First-principles data

Compound  Symmetry  Method  Result
intermetallic AgCu4PdSn2  Pmm2  PET-OMat-S (machine-learned potential)  unit cell volume (8 atoms) 124.8 Å³
ThAuPb  F-43m  DFT (r2SCAN)  unit cell volume 341.9 Å³; number of formula units Z 4
CaMg3F8 (calcium magnesium fluoride)  Pm-3m  DFT (PBEsol)  unit cell volume 130.5 Å³; number of atoms in the cell 12
C8H8BiCl3N4  P-1  r2SCAN+rVV10  unit cell volume 617.8 Å³; number of formula units Z 2; volume per atom 12.87 Å³
Lu5Sc3Te (lutetium scandium telluride)  P-62m  DFT (PBE)  unit cell volume 244.7 Å³; number of atoms in the cell 9; volume per atom 27.18 Å³
LaVO4 (lanthanum vanadium oxide)  Pban  DFT (r2SCAN)  unit cell volume 160.3 Å³; number of atoms in the cell 12
intermetallic NbRu5Al4  P4/mmm  PET-OMAD-S (machine-learned potential)  unit cell volume 136.7 Å³; number of atoms in the cell 10
ordered Sn0.5Ge0.5  R-3m  PET-OMAD-S (machine-learned potential)  unit cell volume (hexagonal axes, 12 atoms) 345.2 Å³